Computed values

Experiment gives Mg10Si3O14(OH)4 (superhydrous phase B, Pnnm) a bulk modulus of 142.6 GPa (300 K, pressure derivative 5.8, quartz pressure standard, diamond anvil cell compression).
Task: estimate the rev-vdW-DF2 result for Mg10Si3O14(OH)4 (Pnn2).
Answer: bulk modulus 142 GPa

Task: estimate the MACE-MPA-0 (machine-learned potential) result for MgCaSe2 (No. 123).
Answer: bulk modulus 53 GPa

Measurements on LaNbO4 (C2/c) find a bulk modulus of 111 GPa.
Task: estimate the PBEsol result for lanthanum niobate (No. 141).
Answer: bulk modulus 117 GPa

Q: What does r2SCAN give for Ga2ZnPd2Sc (No. 164)?
A: The bulk modulus is 112 GPa.

Task: estimate the r2SCAN+U result for VNiSbO6 (No. 163).
Answer: bulk modulus 154 GPa

Task: estimate the r2SCAN result for BeSc2SiO6 (P21/c).
Answer: bulk modulus 232 GPa

Task: estimate the MACE-MPA-0 (machine-learned potential) result for TaY6O12 (No. 148).
Answer: bulk modulus 143 GPa

Task: estimate the PET-OMat-S (machine-learned potential) result for La2RhTe (R-3m).
Answer: bulk modulus 55 GPa

Task: estimate the LDA result for CdSn2Br6 (No. 162).
Answer: bulk modulus 28 GPa

Task: estimate the PBEsol result for W5Ta (No. 12).
Answer: bulk modulus 304 GPa

Q: What does SG4 give for AgPd2Sc3 (No. 123)?
A: The bulk modulus is 109 GPa.

In the lab, Y3Fe5O12 (Ia-3d) shows a bulk modulus of 163.97 GPa (garnet, cubic, 293 K, adiabatic, from single-crystal elastic constants, ultrasonic pulse).
Q: What does revPBE give for yttrium iron garnet (YIG)?
A: The bulk modulus is 136 GPa.

Q: What does r2SCAN give for Y3Mg2Ga (P-3m1)?
A: The bulk modulus is 52 GPa.

Q: What does PBEsol give for In5BP3Sb3 (No. 156)?
A: The bulk modulus is 57 GPa.

Task: estimate the r2SCAN result for Sn2Ru2LaB (No. 123).
Answer: bulk modulus 138 GPa

Task: estimate the r2SCAN result for PbSeO3 (P21/m).
Answer: bulk modulus 45 GPa

Q: What does PBEsol give for Li3AgBr4 (I-42m)?
A: The bulk modulus is 23 GPa.

Q: What does PBEsol give for CaBaPH (No. 186)?
A: The bulk modulus is 36 GPa.

Task: estimate the r2SCAN result for TaSbO4F2 (C2/m).
Answer: bulk modulus 47 GPa

Task: estimate the r2SCAN+U result for silver manganese phosphate (No. 2).
Answer: bulk modulus 87 GPa

Task: estimate the r2SCAN result for SnNi2Sc2 (No. 71).
Answer: bulk modulus 114 GPa

Task: estimate the HSE06 result for V6WSi (Pm-3).
Answer: bulk modulus 220 GPa

Task: estimate the PBEsol result for FeSnSi (I4/mmm).
Answer: bulk modulus 135 GPa

Task: estimate the r2SCAN result for Ga2PdCaSi (No. 63).
Answer: bulk modulus 87 GPa

Task: estimate the r2SCAN result for V2MoRu (Fm-3m).
Answer: bulk modulus 259 GPa

Q: What does r2SCAN+U give for V3CrO8 (No. 2)?
A: The bulk modulus is 165 GPa.

Q: What does r2SCAN+U give for Fe2TiO5 (Cmcm)?
A: The bulk modulus is 189 GPa.

Task: estimate the r2SCAN result for Ga5FeY (No. 123).
Answer: bulk modulus 84 GPa

Q: What does r2SCAN give for Ti4VSiSb2 (I4/mcm)?
A: The bulk modulus is 128 GPa.

Q: What does PBEsol give for NaSbSe2 (No. 15)?
A: The bulk modulus is 25 GPa.

Q: What does r2SCAN give for Sc3ZrNi2 (Pmc21)?
A: The bulk modulus is 90 GPa.

Q: What does r2SCAN give for HfZrFeRu (F-43m)?
A: The bulk modulus is 171 GPa.